Computed values

Crystal	Space group	System	Functional	Remark	Result	expt.
Ag₂AuBi	Cmcm	-	r²SCAN	-	NN Ag–Au separation 2.83 Å; NN Au–Bi separation 2.94 Å	-
ε-FeSi-type NiSi	-	-	isotropic Eliashberg theory in r²SCAN	-	T_c (iso. Eliashberg, r2SCAN, incl. any SOC correction) 0.0 K	-
YAlSe₃	Ama2	-	r²SCAN and r²SCAN+rVV10	-	highest polar longitudinal optical phonon frequency 429 cm⁻¹	-
C₆H₆N₄O₄	Cc	-	HSE	-	theoretical bandgap 2.24 eV	-
Ti4CN	P21/c	-	r²SCAN	-	bulk elastic modulus 205 GPa	-
BaSrInGa	Amm2	-	r²SCAN	-	principal EFG component V_zz at the Ba site 3.97 ×10²¹ V/m²; barium electric field gradient (EFG) asymmetry parameter 0.58; magnitude of C_Q(Ba) 22.7 MHz; maximum barium nuclear quadrupole resonance (NQR) frequency 12.0 MHz; principal EFG component V_zz at the Sr site -1.83 ×10²¹ V/m²; strontium electric field gradient (EFG) asymmetry parameter 0.32	-
NaCl-type YbAs	-	-	r²SCAN	-	formation energy -1.41 eV per atom	formation enthalpy -1.34 eV/atom (NaCl structure)
NbW₂Mo₃	Imma	-	r²SCAN	-	Re ε_r at 633 nm wavelength -1.3; ε″(633 nm) 28	-
C₈H₁₁N₃O₄Zn	P1̄	-	r²SCAN+rVV10	-	principal EFG component V_zz at the Zn site 2.98 ×10²¹ V/m²; zinc electric field gradient (EFG) asymmetry parameter 0.17; magnitude of C_Q(Zn) 8.80 MHz; maximum zinc nuclear quadrupole resonance (NQR) frequency 2.62 MHz	-
Ta₅Si₃B	P6₃/mcm	-	r²SCAN	-	modulus of elasticity in shear 146 GPa; E 362 GPa; Poisson's ratio ν 0.24; mass per unit volume 12.7 g/cm^3; bulk modulus under hydrostatic loading 235 GPa; Ranganathan–Ostoja-Starzewski anisotropy index 0.01	-
amorphous Al₀.₅₄Na₀.₂₅P₀.₁₁Si₀.₁O₁.₄₁	-	-	r²SCAN+rVV10	a learned potential made the glass	harmonic vibrational heat capacity per unit mass at 500 K 1.01 kJ/(kg K); harmonic vibrational heat capacity per unit mass at 600 K 1.07 kJ/(kg K)	-
Ba₂CuWO₆(1 0 1)	I4/mmm	terminated by half a plane of Cu, with BaO₂ beneath, from the bulk band edges	r²SCAN	-	E_vac − E_VBM 4.58 eV	-
anti-Ruddlesden–Popper Ca₄As₂O(0 0 1)	-	Ca-terminated, with As beneath	r²SCAN	-	offset of occupied surface levels above the VB edge 0.17 eV; mean in-plane tensile surface stress 1.0 N/m	-
LiAuAl₂S₄	I4̄	-	vdW-DF-cx	-	electron effective mass m* 0.24 mₑ	-
SrMo₀.₅Ru₀.₅O₃	Pm3̄m	configurationally random alloy	r²SCAN+U	-	mean atomic volume 12.4 Å³/atom	-
amorphous As38Ge31Se31	-	-	r²SCAN+rVV10	a learned potential made the glass; its conductivities tend to be high	glass-limit thermal conductivity at 300 K from Cahill's formula 0.38 W/(m·K); high-temperature k_min from the Cahill model 0.39 W/(m·K); longitudinal sound velocity v_l 2.93 km s⁻¹; shear sound velocity 1.62 km s⁻¹	-
D022 VAl3	I4/mmm	Ta substituting for Al (site 2 of 2), 1 in 27	HSE	-	density of states within about 0.4 eV of the Fermi energy 0.218 states/eV per atom	-
LiNbCoAl	F-43m	-1.6% uniaxial strain along [110]	GGA-PBEsol	-	theoretical smallest direct gap 0.877 eV	-
BaAl₂Te₄(1 0 0)	P4/nbm	d_slab = 8.4 Å	BLYP+D3	-	E_vac − E_VBM 5.15 eV	-
gamma-Mg₂SiO₄	-	-	r²SCAN	-	static relative permittivity 7.5	Mg2SiO4 (forsterite, Pnma): static permittivity 6.5 (commercial forsterite ceramic)
LuMoO4	C2/c	-	r²SCAN+U shifted to the HSE06 gap	-	theoretical energy difference ΔE (absorption onset minus band gap) 0.73 eV; direct absorption edge (α = 10 μm⁻¹) 3.95 eV; absorption coefficient at 589 nm from direct transitions 0.64 per μm; ideal PCE at 0.5 μm absorber thickness (direct transitions only) 9.6 %	-
HgMoO₄	C2/c	-	r²SCAN+U	-	total magnetic moment per atom 0.00 μB/atom	-
MnPd₅In₄	P4/mmm	-	r²SCAN	-	μ_Mn 4.18 μB	-
Ti3GeO8	C222	-	r²SCAN	-	Fröhlich coupling constant α for electrons 2.01; polaron binding energy for electrons 190 meV; polaron mass for electrons 1.7 mₑ; effective LO phonon energy ħω_LO 93 meV	-